## TaNiAs in Pnma
DFT (r2SCAN) results
Im ε_inter at ħω = 0.5 eV: 78
Im ε_inter at ħω = 0.75 eV: 53
Im ε_inter at ħω = 1 eV: 37
Im ε_inter at ħω = 1.25 eV: 32
Im ε_inter at ħω = 1.5 eV: 23
Im ε_inter at ħω = 2 eV: 19

## NaLiHgTe₂ in C2/m
r2SCAN+rVV10 results
energy above the convex hull: 40 meV atom⁻¹
crystal binding energy relative to isolated atoms: 2.42 eV/atom
density: 5.50 g/cm3
ΔEf with SOC: -0.728 eV/atom

## Mn₃CoRh₂As₃ in Amm2
DFT (r2SCAN) results
ωp: 2.54 eV
Fermi-surface rms average of vF: 2.48 ×10⁵ m/s
figure of merit ρ0λ: 21.8 ×10⁻¹⁶ Ω m²
lowest Drude plasma frequency: 2.23 eV
largest intraband plasma frequency: 2.96 eV
ρλ along the most favorable axis: 15.8 ×10⁻¹⁶ Ω m²

## alpha-Al2O3 in R-3c, Cl on O's site next to Ga on Al's site
hybrid DFT (HSE06) results
metastable ε(+1/0) − Ev: 6.81 eV
metastable Ec − ε(+1/0): 1.30 eV
metastable ε(0/-1) − Ev: 6.42 eV
metastable Ec − ε(0/-1): 1.69 eV

## VMnAl₂ in F4̄3m, uniaxial [110] strain of -3%
DFT (r2SCAN) results
remark: without LO-TO splitting
highest Γ-point phonon frequency: 440 cm⁻¹

## GaAlPAs in R3m, uniaxial [0001] strain of -1%
PET-MAD-S 1.6+D3(BJ) (machine-learned potential) results
frequency of the lowest Γ-point optical mode (negative values denote imaginary frequencies): 72.16 cm⁻¹

## Zn₂HgP₆F₆ in C2/m
vdW-DF-C09 results
frequency of the lowest Γ-point optical mode (negative values denote imaginary frequencies): -62.51 cm⁻¹

## BiNiTe in P2₁3
DFT (r2SCAN) results
remark: metallic, and in good metals electrons carry most of the heat
B/G ratio: 1.85
longitudinal sound velocity vL: 3.79 km/s
vt: 2.13 km/s
vm: 2.37 km/s
Debye temperature (ΘD): 249 K
minimum lattice thermal conductivity: 0.56 W/m·K